Simulation summary

rVV10 gives the lanthanum telluride La2Te5 (Cmcm, orthorhombic) a density of electronic states g(E) within roughly 0.4 eV on either side of the Fermi level of 0.259 states/eV per atom.